First-principles data

According to r²SCAN, AlMnZnS4 in Imma has a total magnetic moment per atom of 0.57 μB per atom.
At the r2SCAN+U+rVV10 level, Mn2TlNaI8 in P-3 shows an EFG Vzz (Mn) of -1.01 ×10²¹ V/m², a Mn quadrupolar asymmetry parameter ηQ of 0.00, a size of the Mn NMR quadrupolar coupling CQ of 8.06 MHz and a frequency of the uppermost Mn NQR line of 2.42 MHz.
According to r2SCAN+rVV10, BaP in P-62m has an elastic constant C11 of 62.5 GPa, an elastic constant C12 of 31.8 GPa, an elastic constant C13 of 28.9 GPa, an elastic constant C33 of 65.8 GPa and an elastic constant C44 of 23.5 GPa.
At the r2SCAN+rVV10 level, Sn3PbTe4 in Cmmm shows a mean atoms-in-molecules (AIM) charge on Pb of 0.72 e, a mean atoms-in-molecules (AIM) charge on Sn of 0.71 e and a mean atoms-in-molecules (AIM) charge on Te of -0.71 e.
According to HSE06 with spin–orbit coupling, electron transport in boron subphosphide in R-3m has a (S²σ/τ)_max at room temperature of 11 ×10¹⁰ W/(m K² s), a (S²σ/τ)_max at T = 600 K of 29 ×10¹⁰ W/(m K² s) and a (S²σ/τ)_max at T = 900 K of 55 ×10¹⁰ W/(m K² s).
According to r²SCAN, Pt9ZnAl2 in P4/mmm has a lightness (L*) of 83, an a* coordinate in CIELAB color space of -4, a b* (CIELAB color) of -3 and a colour coordinate C* (CIELAB) of 5.
According to GGA-PBEsol, Ni5PdPtCo in P4/mmm (+0.5% uniaxial strain parallel to [110]) has a V/N of 11.6 Å^3/atom.
At the SevenNet-0 (machine-learned potential) level, Pd2In3Mg2Sr in Cm shows a V/N of 23.4 Å^3/atom.